Formula	Symmetry	System	Theory	Static dielectric constant ε$_s$ (AMSET input)	Effective polar phonon frequency in energy units [meV]
Al$_2$AuCuTe$_4$	I-42m	temperature: 600, bands: hse06, carriers: electrons, doping: 19	phonons at Γ and the response to a field (r2SCAN)	11.6	23
AlScCO	R-3m	temperature: 300, bands: hse06, carriers: electrons, doping: 19	phonons at Γ and the response to a field (r2SCAN)	21.8	71